Computed values

1. NiAs-type CrSe in P63/mmc: DFT-PBE (remark: not the ground state) net magnetic moment 3.80 μB/formula unit